Within LDA, NaAlTe2 [P-3m1] is found to have a conventional cell volume of 102.9 Å³, a number of formula units Z of 1 and a volume per atom of 25.73 Å³.
Within PBEsol, HfVO4 [Pc] is found to have a unit cell volume of 124.7 Å³ and a number of formula units Z of 2.
NaCl-type indium monotelluride was studied in r2SCAN, where its unit cell volume (8 atoms) equals 241.8 Å³ and its volume per atom equals 30.22 Å³.
MnCrS2 [C2/m] was studied in r2SCAN, where its unit cell volume equals 136.5 Å³, its number of formula units Z equals 2 and its volume per atom equals 17.06 Å³.
Within optPBE-vdW, SrLaPd2As2 [Imm2] is found to have a unit-cell volume of 564.5 Å³ and a number of formula units Z of 4.
Ag3BiS4 [I-42m] was studied in MS1, where its unit cell volume (Z = 2) equals 402.0 Å³.
HfTi5N4 [C2/m] was studied in r2SCAN, where its cell volume V equals 235.8 Å³ and its number of formula units Z equals 2.
CaAu2Ga3 [P6/mmm] was studied in r2SCAN, where its unit cell volume equals 114.6 Å³ and its number of formula units Z equals 1.
Within r2SCAN, MnRu6Si5 [Cmmm] is found to have a conventional cell volume of 299.8 Å³ and a number of formula units Z of 2.
Within r2SCAN, YHf5Zr10O29F [P1] is found to have a volume of the conventional unit cell (46 atoms) of 564.9 Å³.
Within PET-OMat-S (machine-learned potential), Fe2CoPd3 [P2/m] is found to have a volume of the unit cell of 81.91 Å³ and a number of atoms in the cell of 6.
BiHgTeI [P3m1] was studied in r2SCAN+rVV10, where its volume of the unit cell equals 163.0 Å³, its number of formula units Z equals 1 and its volume per atom equals 40.74 Å³.